Calculated properties

With PBEsol, we obtain for monoclinic Al<sub>2</sub>InGa<sub>2</sub>Sb<sub>5</sub> [#5] a conventional cell volume (20 atoms) of 599.5 Å³. Calculations on orthorhombic HgSnSeTe [#38] with rVV10 yield a conventional cell volume of 242.3 Å³ and a number of atoms in the cell of 8. With r2SCAN+rVV10, we obtain for triclinic BiP<sub>2</sub>O<sub>6</sub>F [#2] a conventional cell volume (Z = 2) of 292.4 Å³. Calculations on tetragonal GeSi<sub>3</sub>O<sub>8</sub> [#115] with PBE yield a conventional cell volume of 218.7 Å³ and a number of formula units Z of 1. With rev-vdW-DF2, we obtain for triclinic KCl<sub>5</sub> [#2] a conventional cell volume (12 atoms) of 331.0 Å³. With HISS, we obtain for tetragonal ZrTiNbSb [#139] a conventional cell volume (16 atoms) of 309.1 Å³. With PBEsol, we obtain for MgLa3N [Pm-3m] a conventional cell volume of 132.6 Å³, a number of formula units Z of 1 and a volume per atom of 26.53 Å³. With r2SCAN, we obtain for Rh21NiPt2 [Immm] a conventional cell volume (48 atoms) of 660.1 Å³. With PBEsol, we obtain for half-Heusler MgPdSb [F-43m] a conventional cell volume of 246.1 Å³ and a number of atoms in the cell of 12. With HSE06, we obtain for hexagonal Mg<sub>3</sub>CuAl<sub>3</sub>Ge<sub>2</sub> [#189] a conventional cell volume of 157.1 Å³ and a number of formula units Z of 1. Calculations on CaAuN [P42/mmc] with PET-MAD-S 1.6 (machine-learned potential) yield a conventional cell volume (6 atoms) of 105.6 Å³ and a volume per atom of 17.60 Å³. Calculations on monoclinic SrB<sub>2</sub>O<sub>4</sub> (strontium metaborate) [#14] with HSE06 yield a conventional cell volume of 282.2 Å³, a number of atoms in the cell of 28 and a volume per atom of 10.08 Å³.